formula, symmetry, case, method, displacement of surface palladium atoms away from the middle of the slab [angstrom]
Pd4Si(1 1 0), Cmmm, "top layer Pd, then Pd and Si", r2SCAN meta-GGA, -0.12